First-principles data

r²SCAN+rVV10, with independent particles predicts that GaAlSb2 in R3m (gap: own, wavelength: 365, period: 100, width: 30, height: 150) has a Re(ñ) of the film at 365 nm of 4.50 and a k_film(365 nm) of 2.09.